Formula	Symmetry	Theory	Result
lutetium pyrosilicate	P-1	r2SCAN meta-GGA	mean Bader charge (Lu) 2.29 e; mean Bader charge (Si) 3.32 e; mean Bader charge (O) -1.60 e
In<sub>19</sub>Se<sub>18</sub>	P-6m2	r2SCAN+rVV10	net magnetic moment 0.00 μB/atom
Ca<sub>2</sub>Ti<sub>3</sub>O<sub>8</sub>	C2/m	r2SCAN meta-GGA	density 3.66 g/cm³; energy above competing phases 9 meV/atom; cohesive energy 6.56 eV/atom
Nb3RuMo4	P4/mmm	MACE-MPA-0 (machine-learned potential)	lowest optical phonon at the zone centre (negative if imaginary) 57.76 cm⁻¹